Simulation summary

Q: What does DFT-PBEsol give for LaPtIn3 (space group I4mm)?
A: The cell volume is 241.5 Å³, the number of atoms in the cell is 10 and the volume per atom is 24.15 Å³.

Task: estimate the DFT-r2SCAN result for monoclinic Ni2V2Se3S3 (space group Pm).
Answer: cell volume 166.6 Å³ and number of atoms in the cell 10

Q: What does DFT-PBEsol give for trigonal calcium copper zinc phosphide (Ca3Cu2Zn2P4) (space group P-3m1)?
A: The cell volume is 199.2 Å³ and the number of atoms in the cell is 11.

Task: estimate the DFT-r2SCAN result for tetragonal intermetallic TaNbAu8Ag2 (space group P4/mmm).
Answer: cell volume 209.6 Å³ and number of formula units Z 1

Q: What does r2SCAN+rVV10 give for rhombohedral barium strontium arsenide (BaSr8As6) (space group R-3)?
A: The cell volume (hexagonal axes, Z = 3) is 1490 Å³.

Task: estimate the TPSS result for CsCl-type RuSi.
Answer: cell volume (Z = 1) 24.91 Å³

Q: What does DFT-r2SCAN give for monoclinic yttrium lutetium boride (Y3LuB4) (space group Cm)?
A: The cell volume (16 atoms) is 288.0 Å³ and the volume per atom is 18.00 Å³.

Task: estimate the DFT-r2SCAN result for AlOCl (space group Pmmn).
Answer: cell volume 91.56 Å³ and number of atoms in the cell 6

Q: What does DFT-PBE give for monoclinic Ga4P3As (space group Cm)?
A: The cell volume is 344.8 Å³ and the number of formula units Z is 2.

Task: estimate the MACE-MPA-0 (machine-learned potential) result for orthorhombic zirconium niobium titanium silicide (Zr3NbTi4Si8) (space group Pmm2).
Answer: cell volume 257.8 Å³ and number of atoms in the cell 16

Q: What does Stillinger-Weber (force field) give for monoclinic Zn3S2Se (space group Cc)?
A: The cell volume is 504.6 Å³ and the number of formula units Z is 4.

Task: estimate the DFT-PBEsol result for orthorhombic intermetallic HfGaAl2 (space group Fmmm).
Answer: cell volume 271.6 Å³, number of atoms in the cell 16 and volume per atom 16.98 Å³